MoBi2 (I4/mcm) | DFT (r2SCAN) | total magnetic moment per atom: 0.0 μB per atom
tetragonal Al2RhTa (P4/mmm) | DFT (PBEsol) | bulk modulus: 182 GPa
B2 ScCd (Pm-3m) | DFT (r2SCAN) | e-ph coupling constant: 0.256 | mean free path of electrons at room temperature: 6.616 nm
tetragonal SnCdS2 (P-4m2), in the unit cell of CdZnS2 | DFT (r2SCAN) (remark: doubtful) | density of states within about 0.2 eV of the Fermi energy: 0.155 states/eV per atom
rhombohedral ordered In0.5Ga0.5Se (R3m), isolated sheet, thickness 1 layer | BLYP+D3(BJ) | cleaving energy: 0.6 J/m^2
hexagonal AgTi2C (P63/mmc) | DFT (r2SCAN) | site magnetic moment (max.): 0.11 Bohr magnetons | μ_0M_s: 0.11 T | magnitude of the spin polarisation P at the Fermi energy: 32 % | E(lowest non-FM order) − E(FM): 6 meV per magnetic atom
hexagonal Be2Tc (P-62m) | DFT (r2SCAN) | site magnetic moment (max.): 0.88 Bohr magnetons | μ_0M_s: 0.38 T | magnitude of the spin polarisation P at the Fermi energy: 35 % | E(lowest non-FM order) − E(FM): 25 meV per magnetic atom
triclinic Sb3AsO6 (P-1) | r²SCAN+rVV10 | ΔHf: -1.4 eV per atom